[r2SCAN] TiFeRuGe [F-43m, cubic]: formation energy per atom = -0.49 eV/atom
[r2SCAN+rVV10] C18H13Cl2NO2 [P-1]: formation energy per atom = -0.13 eV/atom
[r2SCAN+rVV10] Tl3UGe2Te6 [C2/m, monoclinic]: formation energy per atom = -0.40 eV/atom
[r2SCAN] Ag3Au6Al [P21/m, monoclinic]: formation energy per atom = -0.13 eV/atom
[r2SCAN+rVV10] diindium triselenide [Imm2, orthorhombic]: formation energy per atom = -0.66 eV/atom [experimental value: In2Se3 (phase not stated): formation enthalpy = -82 kcal/mol, or -0.711 eV/atom (298 K)]
[r2SCAN] Y3Co7B2 [R-3m]: formation energy per atom = -0.22 eV/atom
[r2SCAN] Ti4WIr5 [P4/mmm, tetragonal]: formation energy per atom = -0.77 eV/atom
[r2SCAN+rVV10] KTa3O8 [Cmcm]: formation energy per atom = -3.02 eV/atom
[r2SCAN+rVV10] CoPdTe4 [P2/m, monoclinic]: formation energy per atom = -0.27 eV/atom
[r2SCAN] PrFe4B4 [P42/n]: formation energy per atom = -0.28 eV/atom
[r2SCAN] Ta3MnFe2 [Cmmm, orthorhombic]: formation energy per atom = -0.06 eV/atom
[PET-OMat-S (machine-learned potential)] ScV3Ir12 [Im-3m, cubic]: formation energy per atom = -0.53 eV/atom
[r2SCAN] ScZrO2 [R-3m]: formation energy per atom = -2.96 eV/atom
[MACE-MPA-0 (machine-learned potential)] Ca4Cu2SO5 [C2/m, monoclinic]: formation energy per atom = -2.10 eV/atom
[RPA@r2SCAN] Zn2SnSiN4 [I-4] (remark: doubtful: it includes the strain energy of another functional's geometry): formation energy per atom = -0.48 eV/atom
[optB86b-vdW] Ru2CoAl4 [R-3m, rhombohedral]: formation energy per atom = -0.47 eV/atom
[r2SCAN] Hf2Ni3Cu4 [C2/m, monoclinic]: formation energy per atom = -0.32 eV/atom
[LDA] Ge2SnS2Se4 [P3m1, trigonal] (remark: doubtful: it includes the strain energy of another functional's geometry): formation energy per atom = -0.23 eV/atom
[r2SCAN] Nb13Rh3 [Amm2]: formation energy per atom = -0.20 eV/atom
[SevenNet-l3i5 (machine-learned potential)] Ni2PtAg5 [Cmmm, orthorhombic]: formation energy per atom = 0.16 eV/atom
[r2SCAN] YCoHfN3 [Pnma, orthorhombic]: formation energy per atom = -1.36 eV/atom
[PBEsol] RuPtGa2 [P4/mmm]: formation energy per atom = -0.51 eV/atom
[rVV10] SnGeMnTe4 [Cm, monoclinic] (remark: doubtful: it includes the strain energy of another functional's geometry): formation energy per atom = -0.08 eV/atom
[HSE06] Pb2Ge2SeSTe2 [Pm]: formation energy per atom = -0.29 eV/atom
[r2SCAN] Ta3AsS6 [P6322, hexagonal]: formation energy per atom = -0.98 eV/atom
[r2SCAN] Hf6ZnAl [P4/mmm]: formation energy per atom = -0.16 eV/atom
[PBEsol] HfRhPtZn [I-4m2]: formation energy per atom = -0.87 eV/atom
[r2SCAN] RbFeF6 [R-3]: formation energy per atom = -2.35 eV/atom
[r2SCAN] SrY2Te3 [P63/mmc, hexagonal]: formation energy per atom = -1.66 eV/atom
[r2SCAN] Cu3Mo2O8(OH)2 [P21/c]: formation energy per atom = -1.44 eV/atom
[SevenNet-l3i5 (machine-learned potential)] cadmium disulfate [P-1, triclinic]: formation energy per atom = -1.29 eV/atom
[r2SCAN] SrAu6Ge [R-3m, rhombohedral]: formation energy per atom = -0.28 eV/atom